Crystal	Space group	Case	measured	Functional	Result
SrCo2Ga	P63/mmc	-	-	r²SCAN	Fermi-level density of states 0.34 per eV per atom
TiC	#194	under 8 GPa	-	PBEsol+DMFT	largest screened d-shell local moment in the paramagnetic phase 0.000 μB; maximum instantaneous local moment of a d shell 1.468 μB; quasiparticle mass enhancement factor m*/mb 1.052
CdS	#59	-	CdS (phase not stated): hole mass = 0.81 m_e (1.7 K, cyclotron resonance)	r²SCAN+rVV10	density of states effective mass for electrons 0.19 m_e; effective conduction band density of states (300 K) 2e+18 cm^-3; ΔE to next CB 1.50 eV; hole effective mass 0.76 m_e; mh* (DOS) 1.1 m_e; effective density of states for holes at T = 300 K 2.8e+19 cm^-3
Cd₃GeBr₈	#166	-	-	r²SCAN+rVV10	avg. Bader vol. (Cd) 16.9 Å³; avg. Bader vol. (Ge) 17.5 Å³; avg. Bader vol. (Br) 34.7 Å³